At the r2SCAN+rVV10 level, Th2CBr3 in C2/m shows a calculated least direct gap of 0.56 eV and a calculated band gap with spin-orbit coupling of 0.17 eV.
According to PET-OMat-S (machine-learned potential), LaIrH6 in R-3m has a formation energy of -0.54 eV/atom.
At the r2SCAN+rVV10 with HSE06 band edges level, Pnma Ca2Si(011) on Fm-3m Na2Te(110) shows a valence offset (film less substrate) of 2.57 eV and a conduction offset (film less substrate) of 0.530 eV.
According to hybrid DFT (HSE06), CrV3O8 in Cm has a calculated least direct gap of 0.74 eV.
According to DFT (r2SCAN), Pd4Ga3Ge in R3 has an elastic constant (C15) of -1.0 GPa.
At the r2SCAN+rVV10 with HSE06 band edges level, RbLaSe2(10-14) [R-3m] on PbTiO3(100) [P4mm] shows a valence offset (film less substrate) of 1.29 eV and a conduction offset (film less substrate) of 1.30 eV.
According to DFT (r2SCAN), Fe2Pd8Ag in C2/m has a field gradient Vzz (Fe) of -1.78 ×10²¹ V/m², a field gradient's asymmetry (Fe) of 0.06, a field gradient Vzz (Ag) of -1.38 ×10²¹ V/m² and a field gradient's asymmetry (Ag) of 0.46.
At the r2SCAN with HSE06 band edges level, a cobalt-for-antimony substitution in BaSb2O6 (barium antimonate) in P-31m (remark: further charges may be stable) shows a transition level above valence band (+1/0) of 1.12 eV, a transition level below conduction band (+1/0) of 3.71 eV, a transition level above valence band (0/-1) of 2.37 eV, a transition level below conduction band (0/-1) of 2.46 eV, a transition level above valence band (-1/-2) of 3.80 eV and a transition level below conduction band (-1/-2) of 1.03 eV.
At the DFT (LDA) level, Li4Pd3 in I4/mmm shows a bulk modulus of 67 GPa.
According to DFT (r2SCAN), LuNiGe3 in Cmmm has a states at the Fermi level of 0.25 per eV per atom.
According to DFT (r2SCAN), LiGe2P3 in Cc has a hole mass (harmonic mean over directions) of 0.285 m_e and an energy relative to the Imm2 order of -2.797 meV/atom.
According to DFT (r2SCAN), ordered Sc3.5Ga1.5N in Cmmm has an absorption of a small sphere in water (400 to 700 nm) of 14 μm²/μm³ and an absorption of a small sphere in water (700 to 1350 nm) of 3.7 μm²/μm³.
At the MACE-MPA-0 (machine-learned potential) level, Rb5LiO6 in Imm2 (remark: doubtful: the cell and its end members may not have kept one structure) shows an energy of mixing from RbO and LiO in the Immm structure of 17.59 meV/atom.
According to r2SCAN+D3(BJ), V2O5 (vanadium pentoxide) in P1 has a lattice constant a of 7.433 Å, a lattice constant b of 7.443 Å and a lattice constant c of 7.432 Å.
At the r2SCAN+rVV10 level, RbYTe4 in P4/nbm shows a volume of 35.0 Å³/atom.
According to r2SCAN+rVV10, Ca3AsBr3 in Pm-3m has a field gradient's asymmetry (Br) of 0.00, a quadrupole coupling size (Br) of 80.1 MHz and a highest NQR line (Br) of 40.1 MHz.